Computed values

Zn2Mn3O8 (P63mc) / r2SCAN+U and HSE06 / elastic constant C11: 343 GPa / elastic constant C12: 130 GPa / elastic constant C13: 106 GPa / elastic constant C33: 208 GPa / elastic constant C44: 43.0 GPa